Calculated properties

1. Ba4HgI5 (Immm): r2SCAN+rVV10 distance between the nearest barium and mercury atoms 3.41 Å, distance between the nearest barium and iodine atoms 3.43 Å
2. EuMo(PO4)2 (P-1): r2SCAN+U magnetic moment 0.75 μB/atom
3. SrAg2Au3 (P6/mmm): r2SCAN meta-GGA position of the reflectivity dip 430 nm, reflectance R(λ_dip) 37 %
4. Zr2PS2 (R-3m): r2SCAN+rVV10 enthalpy of formation -1.68 eV atom⁻¹
5. Fe4O4(AsO4)3 (P-43m): r2SCAN+U magnetic moment 0.00 μB/atom
6. Hf8C3N3S2 (P-3m1), neutral N vacancy (V_{N}) (site 2 of 2), 48 atoms per supercell: HSE06 hybrid DFT mean density of states in a window of roughly ±0.4 eV centred on EF 0.263 states/eV per atom
7. CsNaNbOF5 (Pbcn): r2SCAN shifted to the HSE06 gap na(589 nm) 1.53, index of refraction along b at a wavelength of 589 nm 1.54, index of refraction along c at a wavelength of 589 nm 1.62
8. C14H8Cl2CuO4 (P21/c): HSE06 hybrid DFT theoretical energy band gap 2.75 eV
9. Zr4CoNi (I422), (100) surface plane, d_slab = 6.3 Å: r2SCAN meta-GGA workfunction 2.93 eV
10. PtRhTe6 (R-3): r2SCAN+rVV10 ρ × λ (worst axis) 28.3 ×10⁻¹⁶ Ω m²
11. Ag3Fe(CN)6 (P-31m): r2SCAN meta-GGA bulk modulus divided by modulus of rigidity 2.40, longitudinal sound velocity 3.51 km s⁻¹, transverse sound velocity 1.82 km s⁻¹, mean acoustic wave velocity 2.03 km s⁻¹, Debye temperature TD 231 K, κL,min 0.58 W/(m K)
12. Bi2Se3 (C2/m): r2SCAN+rVV10 hull distance 61 meV atom⁻¹, cohesion energy 3.02 eV atom⁻¹, mass density 7.56 g/cc, spin-orbit-corrected formation energy per atom -0.287 eV atom⁻¹; vs measured: Bi2Se3 (R-3m): cohesive energy = 2.62 eV per atom (heats of formation), density = 7.27 g/cm³ (solid at its melting point), formation enthalpy = -145.5 kJ/mol (298.15 K, selected average of experimental determinations)
13. SrSnS3 (Pnma): r2SCAN + SOC (remark: The undoped crystal's own electrons and holes change the coefficient by 10 μV/K or more up to 10¹⁸ per cm³ at 900 K, and the second set's often at heavier doping and lower temperature too. Those values hang on the gap, and on giving electrons and holes the same relaxation time. r2SCAN usually makes a gap too narrow. HSE06 gives these bands a gap of 1.61 eV) Seebeck coefficient S (undoped, DOS scattering, 600 K) -608 μV/K, Seebeck coefficient S (undoped, DOS scattering, 900 K) -412 μV/K
14. MgVO3 (P-1): r2SCAN+U shear modulus μ 90 GPa
15. Cs2Cd2PBi (P4mm): r2SCAN meta-GGA unit-cell parameter a 4.806 Å, length of lattice vector c 8.922 Å, mass density 5.886 g/cc, average nearest-neighbor distance ⟨dNN⟩ 3.145 Å, average distance between Bi and its 4 nearest neighbours 3.002 Å
16. La2I5 (P21/m): r2SCAN meta-GGA (remark: doubtful) mean density of states in a window of roughly ±0.4 eV centred on EF 0.552 states/eV per atom
17. Rb3Tl3CuCl8 (C2/m): r2SCAN+U+rVV10 magnetic moment 0.07 μB/atom
18. SmRu2B2 (Fddd): r2SCAN meta-GGA average interband ε₂ between 800 and 2500 nm 25
19. Bi6O8S (R-3): DFT-LDA (remark: doubtful) hole effective mass mh* harmonically averaged over directions 1.511 m0
20. CaMnOS (Cmc21): r2SCAN meta-GGA shear modulus μ 33.4 GPa, Young's modulus of elasticity 86.9 GPa, Poisson's coefficient ν 0.30, mass density 3.28 g/cc, bulk modulus (K) 73.0 GPa, elastic anisotropy (universal index) 0.30
21. Cs3NpCl6 (C2/m): r2SCAN+U cesium 5p occupation number per atom 6.0, Cs 5p-band center vs. VBM (occupied states) -8.30 eV, neptunium 6d occupation number per atom 1.7, neptunium 5f occupation number per atom 4.2, Np 5f-band center vs. VBM (occupied states) -0.28 eV, chlorine 3p occupation number per atom 5.6
22. MnGaCr4S8 (F-43m), at 600 K: r2SCAN meta-GGA third- to second-order force ratio F3/F2 in percent at classical thermal displacements 26, percent 4-phonon contribution to τ⁻¹ of heat-carrying phonons 6, percentage of lattice thermal conductivity from wave-like tunnelling 6
23. Ga4CO4 (Cmc21), at 300 K: r2SCAN meta-GGA single-grain lattice thermal conductivity κl (a axis, 100 nm grain) 11 W/(m K), κL ∥ b (within one 100 nm grain) 5.2 W/(m K), κL along c in a single 100 nm grain 7.3 W/(m K)
24. Sr2HgI4 (R-3m): r2SCAN+rVV10 conduction-band density-of-states effective mass 2.9 m0, electron effective density of states (Nc) at 300 K 1.2e+20 cm^-3, energy distance from the lowest conduction band to the next 0.12 eV, hole effective mass 4.2 m0, valence-band density-of-states effective mass 3.3 m0, valence band effective density of states Nv at 300 K 1.5e+20 cm^-3